matlockite-type BaIF in P4/nmm was studied in DFT (PBEsol), where its proportion of the expansion from γ > 0 modes offset by γ < 0 modes at 300 K in PBEsol equals 0.0 %.